We ran r²SCAN on MgMnRh4Ga2 (space group P4/mmm) and found that its EFG tensor eigenvalue Vzz for Mg is -0.04 ×10²¹ V/m², its electric field gradient asymmetry η at the magnesium nucleus is 0.12, its magnitude of CQ(Mg) is 0.217 MHz, its highest pure quadrupole resonance frequency of magnesium is 0.065 MHz, its EFG tensor eigenvalue Vzz for Rh is 0.53 ×10²¹ V/m² and its electric field gradient asymmetry η at the rhodium nucleus is 0.35.
When BaAg5 (space group F-43m, cubic) is calculated with r²SCAN, the EFG tensor eigenvalue Vzz for Ba is 0.00 ×10²¹ V/m².
We ran r²SCAN on Ir4Zn2SnGe (space group P4/mmm) and found that its EFG tensor eigenvalue Vzz for Sn is -5.58 ×10²¹ V/m², its electric field gradient asymmetry η at the tin nucleus is 0.00, its EFG tensor eigenvalue Vzz for Ge is -1.41 ×10²¹ V/m², its electric field gradient asymmetry η at the germanium nucleus is 0.00, its magnitude of CQ(Ge) is 6.66 MHz and its highest pure quadrupole resonance frequency of germanium is 1.11 MHz.
When Rb3Ac3NpS8 (space group R-3m) is calculated with r²SCAN+rVV10, the EFG tensor eigenvalue Vzz for Rb is -4.18 ×10²¹ V/m², the electric field gradient asymmetry η at the rubidium nucleus is 0.04, the magnitude of CQ(Rb) is 13.5 MHz, the highest pure quadrupole resonance frequency of rubidium is 6.75 MHz, the EFG tensor eigenvalue Vzz for Ac is 20.9 ×10²¹ V/m² and the electric field gradient asymmetry η at the actinium nucleus is 0.33.